[DFT-r2SCAN] orthorhombic Lu₂S₄Zr in Cmmm, #65: unit cell volume = 300.0 Å³, number of formula units Z = 2